- tetragonal ordered Sc0.8In0.2N (#87): hybrid DFT (HSE06) theoretical E_g (direct) 2.529 eV